Computed values

| Compound | Symmetry | Functional | Remark | Net magnetic moment [μB per formula unit] |
|---|---|---|---|---|
| monoclinic Sc2AuAgO4 | P2/m | r²SCAN+rVV10 | - | 0.00 |
| tetragonal ZnFe2MgGe2 | P4/nmm | DFT-r2SCAN | - | 4.83 |
| Mg5Tc2N8 | Pm | DFT-r2SCAN | - | 0.00 |
| orthorhombic CdHg2S3 | Imm2 | DFT-HSE06 | - | 0.00 |
| tetragonal Ga3RuFe2 | P4/mmm | AM05 | another spin order may be lower | 1.73 |
| hexagonal MnZr2As2 | P63/mmc | DFT-PBE | another spin order may be lower | 0.95 |
| monoclinic GaCaSb2 | C2/m | DFT-r2SCAN | - | 0.00 |
| tetragonal Pd9Mn2Cr | P4/mmm | DFT-r2SCAN | - | 0.00 |
| rhombohedral Sn2TeSe | R-3m | r²SCAN+rVV10 | - | 0.00 |
| CsCr3O8 | P-3m1 | r²SCAN+U | - | 0.00 |
| tetragonal FeCaSrGeO6 | P4/nmm | TM | another spin order may be lower | 3.63 |
| monoclinic MgNa2SiO4 | Pc | DFT-PBE | - | 0.00 |
| monoclinic Ni2Co2Ru | C2/m | optPBE-vdW | another spin order may be lower | 3.78 |
| rhombohedral Al3AgTi2 | R-3m | DFT-r2SCAN | - | 1.86 |
| Fe13Co3 | P4/mmm | r²SCAN+rVV10 | - | 39.76 |
| monoclinic Ga2Mg4Y2Si | Pm | DFT-r2SCAN | - | 0.00 |
| orthorhombic platinum(II) iodide | Cmce | HSEsol | - | 0.00 |
| rhombohedral CoMgO3 | R-3 | SCAN+rVV10 | other calculations of this phase find no net moment | 1.0 |
| orthorhombic SZO | Cmcm | DFT-r2SCAN | - | 0.00 |
| tetragonal NpP2 | I4mm | DFT-r2SCAN | - | 0.10 |
| Sc2Fe3Si3 | P4/nmm | DFT-r2SCAN | - | 5.4 |
| WC-type vanadium carbide | - | TPSS | another spin order may be lower | 0.65 |
| Ti4MoCAs4 | P3m1 | DFT-PBE | another spin order may be lower | 1.89 |
| Ba2SmMgN3 | P3m1 | DFT-r2SCAN | 4f moments left out; the magnetic order is undecided | 0.11 |